Q: What does DFT-r2SCAN give for orthorhombic Ga6RuNi5 (Cmmm)?
A: The energy above hull is 55 meV/atom, the cohesive energy is 4.23 eV/atom, the states at Fermi level is 0.44 per eV per atom, the unenhanced Sommerfeld coefficient is 12.6 mJ/(mol K²) and the density is 9.19 g/cm³.

Q: What does DFT-r2SCAN give for Cu5Au (P4/mmm)?
A: The energy above hull is 40 meV/atom, the cohesive energy is 3.80 eV/atom, the states at Fermi level is 0.28 per eV per atom, the unenhanced Sommerfeld coefficient is 3.96 mJ/(mol K²), the density is 11.35 g/cm³ and the formation energy with spin-orbit coupling is 0.007 eV/atom.

Q: What does DFT-r2SCAN give for trigonal NiCrSb2 (P-3m1)?
A: The energy above hull is 44 meV/atom, the cohesive energy is 3.46 eV/atom, the states at Fermi level is 0.45 per eV per atom, the unenhanced Sommerfeld coefficient is 4.20 mJ/(mol K²), the density is 7.65 g/cm³ and the formation energy with spin-orbit coupling is -0.154 eV/atom.

Q: What does PBEsol+DMFT give for the (010) surface of monoclinic V2Se3 (P2_1/m) (6.5 Å thick film)?
A: The electronic heat capacity coefficient γ is 17.580 mJ/(mol K²).

Q: What does DFT-r2SCAN give for Ni7Zn2Ga3 (Fmmm)?
A: The energy above hull is 17 meV/atom, the cohesive energy is 3.98 eV/atom, the states at Fermi level is 0.42 per eV per atom, the unenhanced Sommerfeld coefficient is 11.8 mJ/(mol K²) and the density is 9.03 g/cm³.

Q: What does DFT-r2SCAN give for hexagonal Au2Ag3Sr (P6/mmm)?
A: The energy above hull is 34 meV/atom, the cohesive energy is 3.24 eV/atom, the states at Fermi level is 0.34 per eV per atom, the unenhanced Sommerfeld coefficient is 4.74 mJ/(mol K²), the density is 10.38 g/cm³ and the formation energy with spin-orbit coupling is -0.361 eV/atom.

Q: What does PET-MAD, harmonic, on a structure that the potential relaxed and DFT didn't give for orthorhombic Zn2CaO3 (Cmc2_1)?
A: The ratio of the lowest phonon gap's upper edge to its lower (1 if there is no gap) by a learned potential is 1.06, the zero-point energy by a learned potential is 57.2 meV per atom and the vibrational entropy at 298 K by a learned potential is 135.0 J/(mol K).

Task: estimate the DFT-r2SCAN result for tetragonal Ag2YLa (P4/mmm).
Answer: energy above hull 6 meV/atom, cohesive energy 3.74 eV/atom, states at Fermi level 0.69 per eV per atom, unenhanced Sommerfeld coefficient 6.52 mJ/(mol K²) and density 7.18 g/cm³

Q: What does DFT-r2SCAN give for Cr4Al13Si4 (F-43m)?
A: The isochoric heat capacity (50 K) is 46 J/(mol K), the isochoric heat capacity (100 K) is 200 J/(mol K), the isochoric heat capacity (200 K) is 382 J/(mol K), the isochoric heat capacity (298 K) is 449 J/(mol K), the isochoric heat capacity (600 K) is 504 J/(mol K) and the isochoric heat capacity (1000 K) is 517 J/(mol K).

Task: estimate the DFT-r2SCAN result for Gd3Ni19B10 (C2/m).
Answer: energy above hull 20 meV/atom, cohesive energy 5.48 eV/atom, states at Fermi level 0.52 per eV per atom, unenhanced Sommerfeld coefficient 39.4 mJ/(mol K²) and density 8.62 g/cm³

Task: estimate the DFT-r2SCAN result for monoclinic Co2Y3Ge4 (C2/m).
Answer: isochoric heat capacity (50 K) 62.1 J/(mol K), isochoric heat capacity (100 K) 145.8 J/(mol K), isochoric heat capacity (200 K) 198.9 J/(mol K), isochoric heat capacity (298 K) 212.4 J/(mol K), isochoric heat capacity (600 K) 221.4 J/(mol K) and isochoric heat capacity (1000 K) 223.2 J/(mol K)

Task: estimate the r²SCAN+rVV10 result for amorphous As17Se83 (remark: a learned potential made the glass).
Answer: vibrational entropy at 300 K 5.28 k_B per atom and zero-point energy 24.8 meV/atom

Task: estimate the DFT-r2SCAN result for orthorhombic Al4Ni2LuCa (Amm2).
Answer: energy above hull 21 meV/atom, cohesive energy 4.33 eV/atom, states at Fermi level 0.46 per eV per atom, unenhanced Sommerfeld coefficient 8.56 mJ/(mol K²) and density 5.22 g/cm³

Task: estimate the DFT-r2SCAN result for Sr2PN3 (Cmce).
Answer: isochoric heat capacity (50 K) 19.2 J/(mol K), isochoric heat capacity (100 K) 49.8 J/(mol K), isochoric heat capacity (200 K) 87.0 J/(mol K), isochoric heat capacity (298 K) 108.6 J/(mol K), isochoric heat capacity (600 K) 135.0 J/(mol K) and isochoric heat capacity (1000 K) 144.0 J/(mol K)

Task: estimate the DFT-r2SCAN result for Sr5Au2O8 (I4/mmm).
Answer: vibrational entropy (50 K) 38 J/(mol K), vibrational entropy (100 K) 120 J/(mol K), vibrational entropy (200 K) 272 J/(mol K), vibrational entropy (298 K) 390 J/(mol K), vibrational entropy (600 K) 628 J/(mol K) and vibrational entropy (1000 K) 813 J/(mol K)

Task: estimate the DFT-r2SCAN result for cubic ordered Cr3Ga0.5Al0.5 (Pm-3).
Answer: vibrational entropy (50 K) 6.0 J/(mol K), vibrational entropy (100 K) 29.6 J/(mol K), vibrational entropy (200 K) 78.4 J/(mol K), vibrational entropy (298 K) 113.6 J/(mol K), vibrational entropy (600 K) 180.4 J/(mol K) and vibrational entropy (1000 K) 230.4 J/(mol K)

Task: estimate the DFT-r2SCAN result for Rh2O3(II) (Rh2O3).
Answer: vibrational entropy (50 K) 2.0 J/(mol K), vibrational entropy (100 K) 12.5 J/(mol K), vibrational entropy (200 K) 43.0 J/(mol K), vibrational entropy (298 K) 73.5 J/(mol K), vibrational entropy (600 K) 145.5 J/(mol K) and vibrational entropy (1000 K) 205.5 J/(mol K)

Task: estimate the DFT-r2SCAN result for orthorhombic La3Ge3Si (Imm2).
Answer: energy above hull 36 meV/atom, cohesive energy 4.85 eV/atom, states at Fermi level 0.50 per eV per atom, unenhanced Sommerfeld coefficient 8.26 mJ/(mol K²) and density 6.24 g/cm³

Q: What does r²SCAN+rVV10 give for monoclinic CuC10N3H9Cl2 (C2)?
A: The vibrational entropy (50 K) is 40 J/(mol K), the vibrational entropy (100 K) is 100 J/(mol K), the vibrational entropy (200 K) is 205 J/(mol K), the vibrational entropy (298 K) is 292 J/(mol K), the vibrational entropy (600 K) is 520 J/(mol K) and the vibrational entropy (1000 K) is 750 J/(mol K).

Q: What does r²SCAN, harmonic give for tetragonal GaCd2CuTe4 (I-4)?
A: The ratio of the lowest phonon gap's upper edge to its lower (1 if there is no gap) by r2SCAN is 1.15, the zero-point energy by r2SCAN is 21.2 meV per atom and the vibrational entropy at 298 K by r2SCAN is 352.0 J/(mol K).

Q: What does DFT-r2SCAN give for tetragonal Au12Ag3Sb (P4/mmm)?
A: The energy above hull is 40 meV/atom, the cohesive energy is 3.27 eV/atom, the states at Fermi level is 0.26 per eV per atom, the unenhanced Sommerfeld coefficient is 9.9 mJ/(mol K²), the density is 16.24 g/cm³ and the formation energy with spin-orbit coupling is -0.005 eV/atom.

Task: estimate the DFT-r2SCAN result for Mg2Cu3P (P63/mmc).
Answer: energy above hull 118 meV/atom, cohesive energy 3.34 eV/atom, states at Fermi level 0.18 per eV per atom, unenhanced Sommerfeld coefficient 2.58 mJ/(mol K²) and density 5.41 g/cm³

Q: What does DFT-r2SCAN give for tetragonal ordered Sr0.5Ca0.5RuSi (P4mm)?
A: The energy above hull is 8 meV/atom, the cohesive energy is 4.98 eV/atom, the states at Fermi level is 0.32 per eV per atom, the unenhanced Sommerfeld coefficient is 2.25 mJ/(mol K²) and the density is 4.98 g/cm³.

Q: What does DFT-r2SCAN give for LaRh3Bi (Imma)?
A: The energy above hull is 111 meV/atom, the cohesive energy is 4.94 eV/atom, the states at Fermi level is 0.44 per eV per atom, the unenhanced Sommerfeld coefficient is 5.20 mJ/(mol K²), the density is 10.88 g/cm³ and the formation energy with spin-orbit coupling is -0.406 eV/atom.

Task: estimate the DFT-r2SCAN result for rhombohedral Fe2Gd5B6 (R-3m).
Answer: energy above hull 0.0 meV/atom, cohesive energy 5.53 eV/atom, states at Fermi level 0.51 per eV per atom, unenhanced Sommerfeld coefficient 15.5 mJ/(mol K²) and density 7.86 g/cm³

Q: What does PBEsol+DMFT give for orthorhombic PtNiCo2La2 (Imm2)?
A: The electronic heat capacity coefficient γ is 30.222 mJ/(mol K²).

Task: estimate the r²SCAN, harmonic result for triclinic Li2Rb2GeO4 (P-1).
Answer: ratio of the lowest phonon gap's upper edge to its lower (1 if there is no gap) by r2SCAN 1.04, zero-point energy by r2SCAN 61.0 meV per atom and vibrational entropy at 298 K by r2SCAN 218.7 J/(mol K)

Q: What does DFT-r2SCAN give for orthorhombic Ir5Zr (Cmmm)?
A: The energy above hull is 63 meV/atom, the cohesive energy is 7.36 eV/atom, the states at Fermi level is 0.87 per eV per atom, the unenhanced Sommerfeld coefficient is 12.36 mJ/(mol K²), the density is 19.27 g/cm³ and the formation energy with spin-orbit coupling is -0.469 eV/atom.

Q: What does DFT-r2SCAN give for hexagonal CmPtAs (P-6m2)?
A: The energy above hull is 10 meV/atom, the cohesive energy is 5.38 eV/atom, the states at Fermi level is 0.26 per eV per atom, the unenhanced Sommerfeld coefficient is 0.73 ×10⁻⁴ k_B/K per atom, the density is 13.53 g/cm³ and the net moment is 7.13 μB per formula unit.

Task: estimate the harmonic phonons (r²SCAN+U, with PBEsol+U's Born charges) result for rhombohedral CrDy3O6 (R-3).
Answer: ratio of the lowest phonon gap's upper edge to its lower (1 if there is no gap) by r2SCAN+U 1.13, zero-point energy by r2SCAN+U 61.7 meV per atom, vibrational entropy at 298 K by r2SCAN+U 202 J/(mol K) and harmonic heat capacity at 298 K by r2SCAN+U 197 J/(mol K)

Task: estimate the DFT-r2SCAN result for Nb2VRu5 (Pbam).
Answer: energy above hull 0.0 meV/atom, cohesive energy 6.44 eV/atom, states at Fermi level 0.37 per eV per atom, unenhanced Sommerfeld coefficient 7.04 mJ/(mol K²) and density 10.55 g/cm³

Task: estimate the DFT-r2SCAN result for hexagonal Nb4GeB2As (P-6m2).
Answer: energy above hull 63 meV/atom, cohesive energy 6.29 eV/atom, states at Fermi level 0.38 per eV per atom, unenhanced Sommerfeld coefficient 7.20 mJ/(mol K²) and density 7.53 g/cm³